Calculated properties

Formula	Symmetry	System	Method	Remark	Result
NbMo11Al4	I-42m	-	WC	-	electronic density of states near the Fermi level (within about 0.4 eV) 0.426 states/eV per atom
Zr3AlS	#63	-	TASK	-	electronic density of states near the Fermi level (within about 0.4 eV) 0.572 states/eV per atom
Mg4Pt2PdZn	#12	-	r2SCAN-L	-	electronic density of states near the Fermi level (within about 0.4 eV) 0.333 states/eV per atom
Ta2WSe2Te4	P3m1	-	DFT-r2SCAN	-	electronic density of states near the Fermi level (within about 0.4 eV) 0.532 states/eV per atom
HfPd2Al	P63/mmc	-	TASK	-	electronic density of states near the Fermi level (within about 0.4 eV) 0.425 states/eV per atom
TiPdNi4	#216	neutral point defect V_{Ti}, cell size N_atoms = 24	HSE12	-	electronic density of states near the Fermi level (within about 0.4 eV) 0.543 states/eV per atom
Cr6CoRh	P-4m2	2 + 2 superlattice	MS0	doubtful: the cell isn't fully relaxed	electronic density of states near the Fermi level (within about 0.4 eV) 0.790 states/eV per atom; spin polarisation of the electronic states near the Fermi level 20.89 %; largest on-site spin moment 1.347 μB
Re3Pt12Cu	#123	-	r2SCAN+rVV10	-	electronic density of states near the Fermi level (within about 0.4 eV) 1.088 states/eV per atom
Y8SiTe3Se3	#166	-	DFT-r2SCAN	-	electronic density of states near the Fermi level (within about 0.4 eV) 0.429 states/eV per atom
Y3Cu3Al2In	#38	-	DFT-PBEsol	-	electronic density of states near the Fermi level (within about 0.4 eV) 0.527 states/eV per atom
Ti3VMn4	P4/mmm	neutral Mn-on-V antisite, 32-atom cell	DFT-PBEsol	doubtful: the average over energy may be far from the value at the Fermi level itself, and can even change the other way	electronic density of states near the Fermi level (within about 0.4 eV) 0.944 states/eV per atom
PdPt2NiGe2	#156	-	DFT-PBEsol	-	electronic density of states near the Fermi level (within about 0.4 eV) 0.371 states/eV per atom
Au4Sn3	#220	point defect Sb_{Sn}, substitution level 1/12	HSE12	-	electronic density of states near the Fermi level (within about 0.4 eV) 0.304 states/eV per atom
FeCo9Pt2	P3m1	+2% biaxial strain in the (11-20) plane	TM	-	electronic density of states near the Fermi level (within about 0.4 eV) 0.899 states/eV per atom; spin polarisation of the electronic states near the Fermi level -63.32 %; largest on-site spin moment 2.745 μB
ZrCrSi4C6	#25	-3% [001] uniaxial strain	r2SCAN+SOC	-	electronic density of states near the Fermi level (within about 0.4 eV) 0.138 states/eV per atom; largest on-site spin moment 2.097 μB; maximum absolute site-resolved orbital moment m_orb 0.013 μB
corundum-type titanium(III) oxide	#167	point defect Hf_{Ti}, substitution level 1/16	r2SCAN+SOC	doubtful: the average over energy may be far from the value at the Fermi level itself, and can even change the other way	electronic density of states near the Fermi level (within about 0.4 eV) 0.546 states/eV per atom